First-principles data

Pd<sub>2</sub>SbTe (space group P-6m2, no. 187) was studied in r2SCAN+rVV10, where its cell volume V (4 atoms) equals 84.12 Å³.